Calculated properties

Calculations on LaIrZn3 (space group Cmcm, orthorhombic) with DFT (r2SCAN) yield an electric field gradient (EFG) Vzz at lanthanum nuclei of 8.74 ×10²¹ V/m², a magnitude of CQ(La) of 43.5 MHz and a highest zero-field quadrupole resonance frequency of the La nuclei of 8.37 MHz.

Calculations on YMnCo3B (space group P6/mmm, hexagonal) with DFT (r2SCAN) yield an electric field gradient (EFG) Vzz at manganese nuclei of -4.24 ×10²¹ V/m², an asymmetry parameter η of the Mn EFG tensor of 0.00, a magnitude of CQ(Mn) of 33.8 MHz, a highest zero-field quadrupole resonance frequency of the Mn nuclei of 10.2 MHz, an electric field gradient (EFG) Vzz at cobalt nuclei of 4.28 ×10²¹ V/m² and an asymmetry parameter η of the Co EFG tensor of 0.05.

Calculations on HfPt2Au (space group Pmmn, orthorhombic) with DFT (r2SCAN) yield an electric field gradient (EFG) Vzz at hafnium nuclei of 8.04 ×10²¹ V/m², a magnitude of CQ(Hf) of 655 MHz and a highest zero-field quadrupole resonance frequency of the Hf nuclei of 139 MHz.

Calculations on Sc4GeSiC2 (space group P-6m2, hexagonal) with DFT (r2SCAN) yield an electric field gradient (EFG) Vzz at carbon nuclei of 0.47 ×10²¹ V/m² and an asymmetry parameter η of the C EFG tensor of 0.00.

Calculations on SrLaSn (space group P63/mmc, hexagonal) with DFT (r2SCAN) yield an electric field gradient (EFG) Vzz at strontium nuclei of 2.33 ×10²¹ V/m², an asymmetry parameter η of the Sr EFG tensor of 0.00, a magnitude of CQ(Sr) of 17.2 MHz, a highest zero-field quadrupole resonance frequency of the Sr nuclei of 2.86 MHz, an electric field gradient (EFG) Vzz at lanthanum nuclei of -3.78 ×10²¹ V/m² and an asymmetry parameter η of the La EFG tensor of 0.00.

With r²SCAN+U, we obtain for Mg30NiAlO32 (space group P4/mmm, tetragonal) an electric field gradient (EFG) Vzz at nickel nuclei of 27.1 ×10²¹ V/m², an asymmetry parameter η of the Ni EFG tensor of 0.00, a magnitude of CQ(Ni) of 106 MHz, a highest zero-field quadrupole resonance frequency of the Ni nuclei of 53.2 MHz, an electric field gradient (EFG) Vzz at aluminum nuclei of 0.55 ×10²¹ V/m² and an asymmetry parameter η of the Al EFG tensor of 0.00.

With r²SCAN+rVV10, we obtain for C16H14N2O2S (space group P-1) an electric field gradient (EFG) Vzz at sulfur nuclei of -23.2 ×10²¹ V/m², an asymmetry parameter η of the S EFG tensor of 0.81, a magnitude of CQ(S) of 38.8 MHz and a highest zero-field quadrupole resonance frequency of the S nuclei of 21.4 MHz.

Calculations on YNi2Ga (space group Pmma, orthorhombic) with DFT (r2SCAN) yield an electric field gradient (EFG) Vzz at yttrium nuclei of 3.28 ×10²¹ V/m², an asymmetry parameter η of the Y EFG tensor of 0.00, an electric field gradient (EFG) Vzz at gallium nuclei of 5.85 ×10²¹ V/m², an asymmetry parameter η of the Ga EFG tensor of 0.62, a magnitude of CQ(Ga) of 24.2 MHz and a highest zero-field quadrupole resonance frequency of the Ga nuclei of 12.8 MHz.